DFT results

GeSe (Pmmn) | r²SCAN shifted to the HSE06 gap | refractive index along the a axis at 589 nm 6.16 | n_b(589 nm) 7.02 | c-axis refractive index at 589 nm 4.82 [lab value: GeSe (Pnma): refractive index = 4.25 (at 589 nm)]
Sr2MnO3S (P4/nmm) | r²SCAN | density 4.92 g/cc
Ni2CoGe (I4/mmm) | r²SCAN | V_zz at the Co nucleus 0.54 ×10²¹ V/m² | asymmetry parameter η of the Co EFG tensor 0.00 | size of the Co NMR quadrupolar coupling C_Q 5.48 MHz | max. NQR freq. (Co) 1.17 MHz | V_zz at the Ge nucleus -0.32 ×10²¹ V/m² | asymmetry parameter η of the Ge EFG tensor 0.00
Pd3Pt2Au4 (C2/m) | r²SCAN | electronic density of states N(E_F) with SO coupling 0.70 per eV per atom
Sc(0001) on a scheelite-type CaMoO4(112) substrate | r²SCAN+rVV10 with HSE06 band edges (remark: the interface didn't stay intact) | n-SBH 0.69 eV
K2AgRhCl6 (P-3m1) | r²SCAN with spin–orbit coupling | valence-band spin splitting Δ_v 0.00 meV | valence-band linear Rashba/Dresselhaus spin-splitting coefficient 0.00 eV Å | conduction-electron spin splitting 0.00 meV | CB spin-splitting coefficient α 0.00 eV Å
SrCa3Ti4O12 (Pm) | HSE | ΔH_f -3.26 eV/atom
CaAg2BiSb (P4/nmm) | r²SCAN+rVV10 | mean interband ε″ (800–2500 nm) 12
TaNbCo (Fmmm) | r²SCAN | V_zz at the Ta nucleus 10.6 ×10²¹ V/m² | asymmetry parameter η of the Ta EFG tensor 0.24 | size of the Ta NMR quadrupolar coupling C_Q 815 MHz | max. NQR freq. (Ta) 174 MHz | V_zz at the Nb nucleus 6.79 ×10²¹ V/m² | asymmetry parameter η of the Nb EFG tensor 0.61
Pnnm In4Se3(100) on I-42d AgAlS2(110) | r²SCAN+rVV10 with HSE06 band edges | valence-band offset (In4Se3 minus AgAlS2) 1.38 eV | conduction-band offset (In4Se3 minus AgAlS2) -1.19 eV
WCrCoIr (Pmmm) | r²SCAN | max. NQR freq. (Co) 1.72 MHz
Ca2Si3O8 (C2/m) | r²SCAN | minimum optical phonon frequency ω_min at the Γ point (imaginary modes negative) 117.6 cm⁻¹ | average high-frequency dielectric constant 3.085 | mean long-wavelength refractive index 1.756
KLiPuS3 (Cmcm) | HSE | calculated direct gap E_g^dir 1.81 eV
brannerite-type zinc metavanadate, Mo_V | r²SCAN with HSE06 band edges (remark: further charges may be stable) | free-to-bound emission linewidth at 300 K (hole capture in charge state 0) 0.55 eV
Cs4MnSbCl12 (P4/mmm) | r²SCAN+U+rVV10 shifted to the HSE06 gap | calculated absorption onset relative to the band gap 0.12 eV | direct optical absorption onset E_onset at 10 μm⁻¹ 2.36 eV | direct absorption coefficient at 589 nm 0.66 per μm | maximum theoretical PV efficiency for a 0.5-micrometer-thick absorber (direct absorption only) 15.4 %
Cu17In2 (R-3m) | r²SCAN | density 8.85 g/cc | energy above the convex hull of competing phases 82 meV atom⁻¹ | E_coh 3.67 eV/atom | density of states at the Fermi energy 0.32 per eV per atom
BiCu3Mn4O12 (Im-3) | HSE | calculated single-spin-channel band gap 3.34 eV
murdochite-type Ni6MnO8 | G₀W₀@HSE06 | smallest direct QP gap between same-spin bands from one-shot GW on HSE06 4.08 eV | CBM spin splitting ΔE_CBM (G₀W₀/HSE06) 0.70 eV | HSE06+G0W0 band gap 3.96 eV | exchange splitting of the valence band maximum from G0W0 on top of HSE06 0.07 eV
Ca2Pt4InSi3 (P-4m2) | r²SCAN | average net Bader charge per Ca atom 1.45 e | average net Bader charge per Pt atom -1.48 e | average net Bader charge per In atom 0.64 e | average net Bader charge per Si atom 0.80 e
HfSiO4 glass, Si_Hf | HSE (remark: this method missed its lab check; a learned potential made the glass; only 2 of 6 sites gave a value) | trap level σ over sites (vertical transition +1 → 0, energies from E_v) 0.37 eV | trap level σ over sites (vertical transition -1 → 0, energies from E_v) 1.02 eV
MnIrBr6 (C2) | HSE | calculated band-gap energy 0.06 eV
Ba3Ca2Ge2N6 (C2/c) | r²SCAN | static relative permittivity 19.7
CeSc3(BO3)4 (cerium scandium borate) (R32) | r²SCAN+U | max. phonon frequency 1408 cm⁻¹ | frequency of the uppermost LO branch as q → 0 1405 cm⁻¹
Ca2ZrPt3Ge4 (P-4m2) | r²SCAN | mean interband ε″ (800–2500 nm) 32
Na(110) on NbB(010) (CrB structure) | r²SCAN+rVV10 | work of separation W_sep 1.19 J/m^2 | work of adhesion (lesser of the work of separation and twice the metal surface energy) 0.53 J/m^2 | equilibrium contact angle 0 ° | vertical distance across the interface 2.72 Å
FeCo3Ni2 (C2/m) | MEAM (force field) | Hill shear modulus 85.98 GPa | isotropic Young's modulus in the Voigt–Reuss–Hill (VRH) scheme 227.4 GPa | Poisson's ratio (Voigt–Reuss–Hill average) 0.322 | isotropic aggregate V_P 6.152 km/s | shear sound speed (polycrystalline) 3.149 km/s | Θ_D (elastic) 469.8 K
CsMg3ZnAs3 (Pmm2) | HSE | calculated direct gap E_g^dir 1.82 eV | calculated E_g^SOC 1.60 eV
Ru3OsGa4Al4 (C2) | r²SCAN | net magnetization 0.00 Bohr magnetons per atom
MgV5O12 (P1) | r²SCAN+U and HSE06 (remark: signs depend on the cell's orientation) | e31 component of the piezoelectric stress tensor 0.17 C/m2 | e32 component of the piezoelectric stress tensor 0.00 C/m2 | e33 component of the piezoelectric stress tensor 0.10 C/m2 | e34 component of the piezoelectric stress tensor -0.06 C/m2 | e35 component of the piezoelectric stress tensor 0.01 C/m2 | e36 component of the piezoelectric stress tensor -0.02 C/m2
SrYIn2 (P4/mmm) | r²SCAN | first-neighbor distance r(Y–In) 3.26 Å | first-neighbor distance r(Sr–In) 3.51 Å
In2GaAsP2 (I-4m2) | HSE | atomic volume 24.7 A^3/atom
Mn2Fe5Ga (I4/mmm) | PBEsol+DMFT | calculated band-gap energy 0.00 eV